## ordered ZrSb0.5P0.5 [P63/mmc, #194]
r2SCAN meta-GGA results
unit cell volume (8 atoms): 170.4 Å³

## HfZrTiSe4S2 [Cm, #8]
rVV10 results
unit cell volume: 430.4 Å³
number of formula units Z: 2